Simulation summary

With r2SCAN+rVV10, we obtain for non-crystalline Ti–Sr–Zr–Hf–O (19.4 at.% Ti, 7.9 at.% Sr, 5.4 at.% Zr, 3.2 at.% Hf and 64 at.% O) (remark: a learned potential made the glass) a density of 4.808 g/cm³, a Young's modulus of 102.904 GPa, a mean coordination of the cations of 6.167, a mean bond length of 2.156 Å and a formation energy of -3.459 eV/atom.

Calculations on Tl2MgRh3F12 (R-3m) with DFT (r2SCAN) yield a net moment of 0.06 μB/atom.

With r2SCAN+rVV10, we obtain for SnTeS4 (C2/m) a nearest neighbours (Sn–S) of 2.58 Å and a nearest neighbours (Te–S) of 2.67 Å.

Calculations on the (0001) CaCuAs surface (P63/mmc) (terminated by half a plane of Ca over CuAs, from the bulk band edges) with DFT (r2SCAN) (remark: The ionisation energy lies outside the usual range, so it may be wrong) yield a surface ionization energy of 1.49 eV.

With DFT (r2SCAN), we obtain for ZrCoSn (P-62m) a Neel temperature of 357 K, a mean field temperature of 525 K, a Curie Weiss temperature of -216 K, a magnon bandwidth of 500 meV and a fastest magnon speed of 95 km/s.

Calculations on CuZnP2O7 (P-1) with DFT (r2SCAN) yield an elastic constant (C24) of -17.4 GPa, an elastic constant (C25) of 30.4 GPa, an elastic constant (C26) of 2.3 GPa, an elastic constant (C34) of -10.8 GPa, an elastic constant (C35) of 26.7 GPa and an elastic constant (C36) of -5.9 GPa.

Calculations on Rb(NH3)2I (C2/c) with r2SCAN+rVV10 yield a mean Bader basin volume (Rb) of 26.6 Å³, a mean Bader basin volume (N) of 19.2 Å³, a mean Bader basin volume (H) of 4.5 Å³ and a mean Bader basin volume (I) of 57.6 Å³.

With DFT (r2SCAN), we obtain for the 121Sb Mössbauer spectrum of Mg2Pd9Sb (P4/mmm) an isomer shift against InSb (Sb) of 0.21 mm/s, a quadrupole coupling (Sb) of -0.37 mm/s, a field gradient Vzz (Sb) of 0.84 ×10²¹ V/m² and a field gradient's asymmetry (Sb) of 0.00.

With r2SCAN+rVV10, we obtain for orthorhombic CaCl2(100) on rhombohedral InSe(0001) a work of separation of 0.11 J/m², a shortest distance across of 3.50 Å and an interface dipole of 0.12 eV.

With Meep, on r2SCAN, we obtain for TbNb6Sn6 (P6/mmm) a wire-grid extinction ratio at 365 nm of 32.9 dB and a wire-grid transmittance at 365 nm of 65 %.

With DFT (r2SCAN), we obtain for BaSn(PO4)2 (C2/m) a nearest neighbours (P–O) of 1.51 Å, a nearest neighbours (Sn–O) of 2.00 Å and a nearest neighbours (Ba–O) of 2.79 Å.

With hybrid DFT (HSE06), we obtain for Ba 3d5/2 core electrons in orthorhombic dibarium silicate a binding energy from the valence band top of 773.31 eV.

With r2SCAN with HSE06 band edges, we obtain for CoSi2/diamond(110) (remark: this method failed its lab check) an electron barrier of 4.33 eV and a hole barrier of 0.97 eV.

Calculations on La on the Ba site (LaBa) in Ba2PtZrO6 (Fm-3m) with hybrid DFT (HSE06) (remark: further charges may be stable) yield a transition level above valence band (+1/0) of 2.81 eV and a transition level below conduction band (+1/0) of 0.50 eV.

Calculations on Pd4CuAu3 (I4/mmm) with DFT (r2SCAN) yield a field gradient Vzz (Pd) of -2.31 ×10²¹ V/m², a field gradient's asymmetry (Pd) of 0.74, a quadrupole coupling size (Pd) of 36.8 MHz, a highest NQR line (Pd) of 10.2 MHz, a field gradient Vzz (Cu) of -0.39 ×10²¹ V/m² and a field gradient's asymmetry (Cu) of 0.00.

With DFT (r2SCAN), we obtain for CaAuAl6 (P4/mmm) an elastic constant (C11) of 144 GPa, an elastic constant (C12) of 28.2 GPa, an elastic constant (C13) of 60.5 GPa, an elastic constant (C33) of 139 GPa, an elastic constant (C44) of 55.7 GPa and an elastic constant (C66) of 34.6 GPa.

With rVV10, we obtain for cuprous hydride (P63mc) an elastic constant C33 of 143 GPa, an elastic constant C44 of 29.7 GPa and an elastic constant C66 of 30.0 GPa.

Calculations on Ga on the Al site (GaAl) (next to 4 P) in ordered AlP0.75As0.25 (P-4m2) (substituted fraction x = 1/16) with hybrid DFT (HSE06) yield a computed widest gap near the Fermi level of 2.069 eV and a computed gap between filled and empty levels of 2.069 eV.

Calculations on ordered Hf1.5Ti0.5Ru (P4/mmm) with DFT (r2SCAN) yield a states at the Fermi level per eV per atom of its element (Hf 5d) of 0.57, a states at the Fermi level per eV per atom of its element (Ti 3d) of 1.16 and a states at the Fermi level per eV per atom of its element (Ru 4d) of 0.24.

Calculations on NiRh2Ir (P4mm) with DFT (r2SCAN) yield a states at Fermi level with spin-orbit coupling of 1.07 per eV per atom and a cohesive energy with spin-orbit coupling of 5.35 eV/atom.

Calculations on Mn3Ta2Se8 (Pbam) with hybrid DFT (HSE06) yield a computed band gap of 0.00 eV.

With r2SCAN+U, we obtain for BiNiSbO6 (P42nm) a mean phonon frequency (Bi) of 159 cm-1, a mean phonon frequency (Ni) of 223 cm-1, a mean phonon frequency (Sb) of 232 cm-1 and a mean phonon frequency (O) of 445 cm-1.

Calculations on Po2Se (P63mc) with r2SCAN+rVV10 yield an energy above hull of 0.0 meV/atom, a cohesive energy of 2.58 eV/atom, a density of 8.39 g/cm³ and a formation energy with spin-orbit coupling of 0.032 eV/atom.

With r2SCAN+rVV10, we obtain for SrCaSn2Br8 (P2/m) an electron mass (along b) of 0.29 m_e, an electron mass (at 7° from c) of 0.97 m_e and an electron mass (at 7° from the normal to the bc plane) of 9.7 m_e.